r2SCAN + spin-orbit coupling run on Ni3CrSe2S2 [Cmm2, No. 35] finished: spin magnetisation = 0.14 T
DFT (r2SCAN) run on MnV3N4 [Pm-3m, No. 221] finished: volume = 9 Å³ per atom
r2SCAN+U shifted to the HSE06 gap run on Mg2TaMoO6 [P21/m, No. 11] finished: refractive index at long wavelengths = 2.19, electronic permittivity = 4.78, refractive index at 589 nm = 2.30, birefringence at long wavelengths = 0.122, birefringence at 589 nm = 0.191, onset of direct absorption at 1 per μm = 2.83 eV
r2SCAN+rVV10 run on BiTe2Br4 [P-1, No. 2] finished: bulk modulus = 17 GPa
DFT-PBEsol run on Na2AgAlSb2 [P-4m2, No. 115] finished: volume = 24 Å³ per atom
r2SCAN+rVV10 run on Ca2YRh [Amm2] finished: volume = 31 Å³ per atom
DFT (LDA) run on CuCoPtPd [Pmmm, No. 47] finished: computed band gap = 0.0 eV
r2SCAN+SOC run on YSc7N8 [Fm-3m], neutral N vacancy (next to 5 Sc and 1 Y), 32-atom cell, from the pure elements (remark: doubtful) finished: formation energy = 3.8 eV
DFT (r2SCAN) run on Y2InSn [P4/mmm, No. 123] finished: reflectance (450 nm) = 53 %, reflectance (550 nm) = 50 %, reflectance (633 nm) = 51 %, reflectance (650 nm) = 50 %
BEEF-vdW run on YCoSi [P4/nmm, No. 129], (100) surface, slab thickness = 7.8 Å (remark: doubtful: it includes the strain energy of another functional's geometry) finished: surface energy = 1.7 J/m²
r2SCAN + spin-orbit coupling run on Ag4P2S7 [C2/c, No. 15], electrons as charge carriers finished: highest power factor over relaxation time (300 K) = 7.1 ×10¹⁰ W/(m K² s)
DFT (r2SCAN) run on HfZrTi [P-6m2, No. 187] finished: nearest neighbours (Zr–Ti) = 2.81 Å, nearest neighbours (Hf–Hf) = 3.06 Å